Simulation summary

1. Ge3SSeTe(010) in Cm, 4.0 Å film: GGA-PBEsol computed smallest direct gap 1.042 eV